- ZrSiC2 in P3m1, #156, nitrogen on the carbon site (site 2 of 6), 1/24 substitution: BLYP (remark: doubtful: it includes the strain energy of another functional's geometry) ΔE_sub -0.44 eV
- NbWS2Se2 in Cm, P substituting for S (next to 2 Nb and 1 W), 1 in 12: PET-OMat-S (machine-learned potential) (remark: doubtful: it includes the strain energy of another functional's geometry) ΔE_sub 1.87 eV
- silicon dioxide in I-4, #82, germanium on the silicon site, 1/12 substitution: DFT-LDA (remark: doubtful: it includes the strain energy of another functional's geometry) ΔE_sub 3.98 eV
- YSc2N3 in P-3m1, C substituting for N (next to 3 Sc and 3 Y), 1 in 12: MACE-MPA-0 (machine-learned potential) ΔE_sub 3.60 eV
- Cd5Se4Te in Cm, #8, silver on the cadmium site (next to 4 Se), 1/15 substitution: r²SCAN (remark: doubtful: it includes the strain energy of another functional's geometry) ΔE_sub 1.95 eV
- moissanite-6H (silicon carbide), boron on the carbon site (site 1 of 3), 1/24 substitution: PW91 (remark: doubtful: it includes the strain energy of another functional's geometry) ΔE_sub 2.08 eV
- Sc3AlN4 in I4/mmm, #139, oxygen on the nitrogen site (next to 1 Al and 5 Sc), 1/16 substitution: WC (remark: doubtful: it includes the strain energy of another functional's geometry) ΔE_sub -2.57 eV
- C15 KBi2, yttrium on the potassium site, 1/8 substitution: GGA-PBEsol (remark: doubtful: the k-mesh, or the interpolation on it, may be too coarse) ΔE_sub 1.49 eV
- Zr3HfSe8, bromine on the selenium site (site 2 of 6) in a sheet, 1/24 substitution: r²SCAN (remark: doubtful) ΔE_sub 0.52 eV
- Ga4N3P in P3m1, #156, cadmium on the gallium site (site 2 of 4), 1/16 substitution: DFT-LDA (remark: doubtful: it includes the strain energy of another functional's geometry) ΔE_sub 0.97 eV
- Mg2Hg2TeSe3 in R3m, I substituting for Se (site 2 of 3), 1 in 12: PBE+D3 (remark: doubtful: it includes the strain energy of another functional's geometry) ΔE_sub 0.16 eV
- Ge2SiN4 in I-42d, #122, indium on the germanium site, 1/8 substitution: SevenNet-l3i5 (machine-learned potential) ΔE_sub 1.75 eV
- Ni2In3 in P-3m1, Pb substituting for In (11-fold site), 1 in 18: DFT-LDA (remark: doubtful: it includes the strain energy of another functional's geometry) ΔE_sub 0.78 eV
- niobium(IV) carbide in I4/mmm, #139, tantalum on the niobium site, -0.8% biaxial strain in the (001) plane, 1/16 doping: SevenNet-l3i5 (machine-learned potential) ΔE_sub -0.26 eV
- Hf2ZrTa3N6 in P3m1, #156, sulfur on the nitrogen site (site 6 of 6), 1/24 substitution: r²SCAN (remark: doubtful: two programs disagree under PBEsol) ΔE_sub 3.21 eV
- TaWS2Se2 in P-6m2, #187, indium on the tantalum site, 1/4 substitution: rev-vdW-DF2 (remark: doubtful: it includes the strain energy of another functional's geometry) ΔE_sub 3.96 eV